Fm-3m MgO(100) on F-43m ErAuSn(100); r2SCAN+rVV10; interface separation energy: 0.59 J m⁻²; shortest interatomic distance across the interface: 2.41 angstrom; interfacial dipole: -0.96 eV
TiSi₂ (111) [Fddd] on top of CoGe₂ (111); r2SCAN+rVV10; interface separation energy: 2.27 J m⁻²; shortest interatomic distance across the interface: 2.10 angstrom; contact potential difference (CPD): -0.08 eV
Cu₂CdSnTe₄ (001) on top of CdZnTe₂ (001) [zincblende (100)]; r2SCAN+rVV10; interface separation energy: 0.804 J m⁻²; shortest interatomic distance across the interface: 2.57 angstrom; interfacial dipole: -0.441 eV
LiNbO₂ (0001) on top of MgF₂ (110), fit 2; r2SCAN+rVV10; interface separation energy: 0.483 J m⁻²; shortest interatomic distance across the interface: 1.82 angstrom; interfacial dipole: -1.15 eV
NdSb (100) on top of hexagonal YSi₂ (101̄0); r2SCAN+rVV10; interface separation energy: 1.02 J m⁻²; shortest interatomic distance across the interface: 2.72 angstrom; contact potential difference (CPD): -0.613 eV
BeO (112̄0) on top of GaSb (110); r2SCAN+rVV10; interface separation energy: 0.21 J m⁻²; shortest interatomic distance across the interface: 3.10 angstrom; interfacial dipole: 0.03 eV
P4/mmm MnIr(101) on P42/mnm FeF2(101); r2SCAN+rVV10 (remark: this method failed a lab check: work of separation); interface separation energy: 1.84 J m⁻²
Au (100) on top of SiC₂N₄ (100); r2SCAN+rVV10 (remark: this method failed a lab check: work of separation); interface separation energy: 1.09 J m⁻²
HfSiO₄ (101) on top of CdZnTe₂ (100) [zincblende (110)]; r2SCAN+rVV10; interface separation energy: 0.52 J m⁻²; shortest interatomic distance across the interface: 2.38 angstrom; interfacial dipole: -0.74 eV
Ga₂AsP (112) [zincblende (110)] on top of CuGaSe₂ (110), fit 2; r2SCAN+rVV10; interface separation energy: 1.45 J m⁻²; shortest interatomic distance across the interface: 2.21 angstrom; interfacial dipole: -0.0703 eV
Cu (111) on top of CaF₂ (111); r2SCAN+rVV10 (remark: this method failed a lab check: work of separation); interface separation energy: 0.435 J m⁻²
GaGeTe (0001) on top of Ba₃As₁₄ (011); r2SCAN+rVV10; interface separation energy: 0.10 J m⁻²; shortest interatomic distance across the interface: 3.34 angstrom; interfacial dipole: 0.05 eV